## Zr3Nb2Ga3 [P63/mcm, no. 193]
r²SCAN results
product of resistivity and electron mean free path along the least favourable axis: 32.7 ×10⁻¹⁶ Ω m²

## HfTi4Sn [P6/mmm, no. 191]
r²SCAN results
product of resistivity and electron mean free path along the least favourable axis: 55.8 ×10⁻¹⁶ Ω m²